Calculations on HoZnBiO in P4/nmm (temperature: 300, doping: 20) with DFT (r2SCAN) (remark: 4f levels left out) yield a conductivity mass with 10²⁰ electrons per cm³ at 300 K of 0.88 mₑ, a complexity factor with 10²⁰ electrons per cm³ at 300 K of 1.9, a conductivity mass with 10²⁰ holes per cm³ at 300 K of 0.37 mₑ, a complexity factor with 10²⁰ holes per cm³ at 300 K of 1.2 and a two-signed Seebeck coefficient at 300 K of 0 μV/K.

With DFT (r2SCAN), we obtain for HfOS in R-3m (temperature: 300, doping: 20) a conductivity mass with 10²⁰ electrons per cm³ at 300 K of 1.67 mₑ, a complexity factor with 10²⁰ electrons per cm³ at 300 K of 3.7, a peak power factor with electrons at 300 K for 10 fs along the best axis of 25.4 μW/(cm K²), a conductivity mass with 10²⁰ holes per cm³ at 300 K of 1.84 mₑ, a complexity factor with 10²⁰ holes per cm³ at 300 K of 1.9 and a peak power factor with holes at 300 K for 10 fs along the best axis of 17.9 μW/(cm K²).

With DFT (r2SCAN), we obtain for TlSe-type TlInSe2 (temperature: 300, doping: 20) a conductivity mass with 10²⁰ electrons per cm³ at 300 K of 0.47 mₑ, a complexity factor with 10²⁰ electrons per cm³ at 300 K of 1.2, a peak power factor with electrons at 300 K for 10 fs along the best axis of 4.6 μW/(cm K²), a conductivity mass with 10²⁰ holes per cm³ at 300 K of 0.54 mₑ, a complexity factor with 10²⁰ holes per cm³ at 300 K of 1.1 and a peak power factor with holes at 300 K for 10 fs along the best axis of 4.8 μW/(cm K²).